Simulation summary

When barium palladium germanide (Ba2Pd3Ge5) (space group Ibam) is calculated with r²SCAN, the Bader volume averaged over Ba sites is 24.5 Å3, the Bader volume averaged over Pd sites is 21.3 Å3 and the Bader volume averaged over Ge sites is 19.9 Å3. When Rb2AlBS4 (space group Fddd) is calculated with r2SCAN+rVV10, the Bader volume averaged over Rb sites is 29.1 Å3, the Bader volume averaged over Al sites is 4.9 Å3, the Bader volume averaged over B sites is 4.2 Å3 and the Bader volume averaged over S sites is 34.5 Å3. We ran r²SCAN on intermetallic BaPtAl4 (space group Pmma) and found that its Bader volume averaged over Ba sites is 28.3 Å3, its Bader volume averaged over Pt sites is 40.1 Å3 and its Bader volume averaged over Al sites is 15.8 Å3. When intermetallic La3MnFe8 (space group R3m) is calculated with r²SCAN, the Bader volume averaged over La sites is 20.4 Å3, the Bader volume averaged over Mn sites is 15.4 Å3 and the Bader volume averaged over Fe sites is 15.5 Å3. We ran r²SCAN on SrPd2Si (space group Pmmn) and found that its Bader volume averaged over Sr sites is 20.1 Å3, its Bader volume averaged over Pd sites is 23.1 Å3 and its Bader volume averaged over Si sites is 18.7 Å3. When CaMg5Ni2 (space group Immm) is calculated with r²SCAN, the Bader volume averaged over Ca sites is 16.5 Å3, the Bader volume averaged over Mg sites is 10.8 Å3 and the Bader volume averaged over Ni sites is 47.5 Å3. When lanthanum uranium oxide (La3U2O10) (space group P1) is calculated with r2SCAN+U, the Bader volume averaged over La sites is 17.6 Å3, the Bader volume averaged over U sites is 14.5 Å3 and the Bader volume averaged over O sites is 13.1 Å3. When K2PtCl6-type Rb2ZrCl6 is calculated with r2SCAN+rVV10, the Bader volume averaged over Rb sites is 27.7 Å3, the Bader volume averaged over Zr sites is 11.4 Å3 and the Bader volume averaged over Cl sites is 31.2 Å3. We ran r²SCAN on calcium aluminum nitride (Ca3Al2N4) (space group Pnna) and found that its Bader volume averaged over Ca sites is 12.7 Å3, its Bader volume averaged over Al sites is 3.9 Å3 and its Bader volume averaged over N sites is 19.4 Å3. When lanthanum actinium hydride (LaAcH6) (space group R-3m) is calculated with r²SCAN, the Bader volume averaged over La sites is 20.0 Å3, the Bader volume averaged over Ac sites is 22.2 Å3 and the Bader volume averaged over H sites is 8.4 Å3. When NbPd12Au3 (space group P4/mmm) is calculated with r²SCAN, the Bader volume averaged over Nb sites is 12.4 Å3, the Bader volume averaged over Pd sites is 15.3 Å3 and the Bader volume averaged over Au sites is 17.4 Å3. We ran r²SCAN on Cs2RbGdF6 (space group P21/c) and found that its Bader volume averaged over Cs sites is 37.8 Å3, its Bader volume averaged over Rb sites is 25.7 Å3, its Bader volume averaged over Gd sites is 14.6 Å3 and its Bader volume averaged over F sites is 18.6 Å3. We ran r²SCAN on intermetallic Hf5Mn4Ni (space group P4/mmm) and found that its Bader volume averaged over Hf sites is 15.4 Å3, its Bader volume averaged over Mn sites is 17.9 Å3 and its Bader volume averaged over Ni sites is 17.4 Å3. When PtRu2(NH3)10Cl10 (space group C2/m) is calculated with r2SCAN+rVV10, the Bader volume averaged over Pt sites is 14.2 Å3, the Bader volume averaged over Ru sites is 13.1 Å3, the Bader volume averaged over N sites is 14.0 Å3, the Bader volume averaged over H sites is 3.4 Å3 and the Bader volume averaged over Cl sites is 29.1 Å3. When intermetallic Mg2Au4Ga (space group C2/m) is calculated with r²SCAN, the Bader volume averaged over Mg sites is 5.9 Å3, the Bader volume averaged over Au sites is 26.5 Å3 and the Bader volume averaged over Ga sites is 12.9 Å3. When Eu2CdP2 (space group Cmc21) is calculated with r2SCAN+rVV10, the Bader volume averaged over Eu sites is 21.0 Å3, the Bader volume averaged over Cd sites is 20.3 Å3 and the Bader volume averaged over P sites is 30.8 Å3. When cesium sodium silver chloride (CsNaAg2Cl4) (space group I222) is calculated with r2SCAN+rVV10, the Bader volume averaged over Cs sites is 34.8 Å3, the Bader volume averaged over Na sites is 10.0 Å3, the Bader volume averaged over Ag sites is 23.6 Å3 and the Bader volume averaged over Cl sites is 32.7 Å3. We ran r²SCAN on yttrium cobalt phosphide (Y2Co3P4) (space group P-4m2) and found that its Bader volume averaged over Y sites is 13.8 Å3, its Bader volume averaged over Co sites is 11.7 Å3 and its Bader volume averaged over P sites is 17.8 Å3. When cesium potassium vanadium bromide (CsK2VBr8) (space group P2/m) is calculated with r2SCAN+rVV10, the Bader volume averaged over Cs sites is 38.2 Å3, the Bader volume averaged over K sites is 20.2 Å3, the Bader volume averaged over V sites is 9.5 Å3 and the Bader volume averaged over Br sites is 35.4 Å3. We ran r²SCAN on Sc3Zr2TiN6 (space group C2/m) and found that its Bader volume averaged over Sc sites is 8.8 Å3, its Bader volume averaged over Zr sites is 10.9 Å3, its Bader volume averaged over Ti sites is 8.5 Å3 and its Bader volume averaged over N sites is 13.2 Å3. When intermetallic LaCuGa3 (space group I4mm) is calculated with r²SCAN, the Bader volume averaged over La sites is 22.3 Å3, the Bader volume averaged over Cu sites is 16.6 Å3 and the Bader volume averaged over Ga sites is 18.8 Å3. When intermetallic Ni12Pt3Al (space group P4/mmm) is calculated with r²SCAN, the Bader volume averaged over Ni sites is 11.0 Å3, the Bader volume averaged over Pt sites is 16.6 Å3 and the Bader volume averaged over Al sites is 5.2 Å3. We ran r²SCAN on double perovskite Ca2GaTaO6 and found that its Bader volume averaged over Ca sites is 11.3 Å3, its Bader volume averaged over Ga sites is 6.8 Å3, its Bader volume averaged over Ta sites is 8.8 Å3 and its Bader volume averaged over O sites is 12.7 Å3. We ran r2SCAN+rVV10 on C11H15NO (space group P-1) and found that its Bader volume averaged over C sites is 9.9 Å3, its Bader volume averaged over H sites is 6.4 Å3, its Bader volume averaged over O sites is 16.8 Å3 and its Bader volume averaged over N sites is 14.1 Å3. We ran r²SCAN on intermetallic Rb5InPb8 (space group R-3m) and found that its Bader volume averaged over Rb sites is 32.5 Å3, its Bader volume averaged over In sites is 31.9 Å3 and its Bader volume averaged over Pb sites is 46.2 Å3. When intermetallic CoGa3 (space group Cmcm) is calculated with r²SCAN, the Bader volume averaged over Co sites is 13.3 Å3 and the Bader volume averaged over Ga sites is 14.6 Å3. We ran r²SCAN on Ag2Ga2Se3S (space group C2) and found that its Bader volume averaged over Ag sites is 22.8 Å3, its Bader volume averaged over Ga sites is 14.1 Å3, its Bader volume averaged over Se sites is 30.4 Å3 and its Bader volume averaged over S sites is 26.2 Å3. When KCuBr3 (space group P21/c) is calculated with r2SCAN+U+rVV10, the Bader volume averaged over K sites is 20.9 Å3, the Bader volume averaged over Cu sites is 12.5 Å3 and the Bader volume averaged over Br sites is 34.3 Å3. We ran r²SCAN on intermetallic AgAu5Sn (space group C2/c) and found that its Bader volume averaged over Ag sites is 17.2 Å3, its Bader volume averaged over Au sites is 19.5 Å3 and its Bader volume averaged over Sn sites is 17.4 Å3. When BeNiGe2O6 (space group C2/c) is calculated with r2SCAN+U, the Bader volume averaged over Be sites is 1.5 Å3, the Bader volume averaged over Ni sites is 9.5 Å3, the Bader volume averaged over Ge sites is 7.5 Å3 and the Bader volume averaged over O sites is 13.7 Å3. We ran r²SCAN on Sr2Ag4InSn3 (space group P-4m2) and found that its Bader volume averaged over Sr sites is 20.9 Å3, its Bader volume averaged over Ag sites is 25.0 Å3, its Bader volume averaged over In sites is 25.6 Å3 and its Bader volume averaged over Sn sites is 28.8 Å3. When yttrium silver chloride (YAg3Cl6) (space group R-3) is calculated with r2SCAN+rVV10, the Bader volume averaged over Ag sites is 19.7 Å3, the Bader volume averaged over Y sites is 13.8 Å3 and the Bader volume averaged over Cl sites is 28.7 Å3.